Calculated properties

wurtzite-derived Zn2PN3 was studied in derived from HSE06 and from an estimate of the branch point (r2SCAN), where its shifted branch-point energy relative to the conduction band minimum equals -1.804 eV.